First-principles data

crystal, symmetry, system, experimental value, functional, remark, result
Hg₃O₂Cl₂, I2₁3, -, -, HSE06+D3, -, formation energy from the elements -0.4 eV atom⁻¹
Ag4BrClI2, I4mm, "sheet, 1 layer", -, PBE+D3(BJ), -, cleavage energy Ecl 0.3 J/m²
TiS₂ (titanium disulphide), -, "2D sheet, bilayer, one layer rotated by 180°, S directly above S", -, PBE+D3(BJ), -, average DOS within approximately ±0.2 eV of the Fermi level 0.142 states/eV per atom; interlayer binding energy of the bilayer 0.343 J/m²
MoPt2-type VPt₂, -, -, -, DFT (r2SCAN), -, site magnetic moment (max.) 1.10 μ_B; magnetic polarization J 0.00 T; modulus of the electron spin polarization P(EF) 0.0 %; energy change from FM to the most stable non-FM ordering -49 meV per magnetic atom
NaRu2As2, I4/mmm, -, -, r²SCAN+rVV10, -, bulk modulus 91 GPa
SmPtCu₄, F4̄3m, -, -, DFT (r2SCAN), 4f moments left out, total magnetic moment per atom 0.0 μ_B/atom
Na₂CdSnO₄, P2/m, -, -, hybrid DFT (HSE06), -, calculated bandgap energy 2.8 eV
Li2CuSn, F-43m, -, -, DFT (LDA), -, average DOS within approximately ±0.2 eV of the Fermi level 0.245 states/eV per atom; Fermi velocity averaged over the Fermi surface 10.29 10⁵ m/s
Lu2S3, Pnma, -, "Lu2S3 (rhombohedral, R-3c): density 6.26 g/cm³ (298 K)", r²SCAN+rVV10, -, ρ_calc 7.39 g cm⁻³; energy relative to the most stable decomposition products 27 meV per atom; atomization energy per atom 5.99 eV atom⁻¹
Li₃LaSb₂, P3̄m1, -, -, DFT (r2SCAN), -, "CV per unit volume at 298 K (r²SCAN, harmonic) 1.63 MJ/(m³·K)"
gamma-titanium monoaluminide, P4/mmm, pressurized to 8 GPa, -, PET-OMat-S (machine-learned potential), -, wavenumber of the lowest-lying optical phonon at the Brillouin zone centre (negative if imaginary) 300.7 cm^-1
SrPa₂O₆, Pnma, -, -, DFT (r2SCAN), -, ρ_calc 7.33 g cm⁻³; energy relative to the most stable decomposition products 89 meV per atom; atomization energy per atom 7.26 eV atom⁻¹